- SrZnSiS4 (P31): r²SCAN+rVV10 low-frequency dielectric constant 9
- cobalt orthoarsenate (P2<sub>1</sub>/c): r²SCAN+U and HSE06 low-frequency dielectric constant 9
- α-dilithium oxide, +1.6% (110) biaxial strain: r²SCAN+D3(BJ)-ATM low-frequency dielectric constant 7 [experimental value: unstrained Li2O (Fm-3m): static permittivity = 6 (at 7-15 GHz, before irradiation, microwave cavity perturbation)]
- aluminium arsenite (R-3): r²SCAN+D4 low-frequency dielectric constant 7